tetragonal V4MnGa [P4/mmm]
functional: r2SCAN
energy above hull (E_hull): 94 meV per atom
cohesive energy: 4.29 eV/atom
electronic DOS g(EF): 0.74 per eV per atom
γ_band: 10.50 mJ/(mol K²)
calculated density: 6.56 g/cc

HfTiNi2 [R-3m]
functional: r2SCAN
energy above hull (E_hull): 62 meV per atom
cohesive energy: 5.48 eV/atom
electronic DOS g(EF): 0.52 per eV per atom
γ_band: 4.92 mJ/(mol K²)
calculated density: 9.52 g/cc
SOC-corrected formation energy: -0.392 eV/atom

CaMg3In7 [Cmcm]
functional: r2SCAN
energy above hull (E_hull): 84 meV per atom
cohesive energy: 2.34 eV/atom
electronic DOS g(EF): 0.36 per eV per atom
γ_band: 9.2 mJ/(mol K²)
calculated density: 5.55 g/cc

triclinic Pu6VO12 [P-1]
functional: r²SCAN+U
energy above hull (E_hull): 47 meV per atom
electronic DOS g(EF): 0.48 per eV per atom
γ_band: 21.5 mJ/(mol K²)
calculated density: 10.44 g/cc
N(EF) with SOC: 0.56 per eV per atom